Rb2CaCuF6 (P4/mmm)
functional: r²SCAN+U
largest spin moment within a sphere: 0.83 μB

orthorhombic InV5 (Cmmm)
functional: r2SCAN meta-GGA
largest spin moment within a sphere: 1.66 μB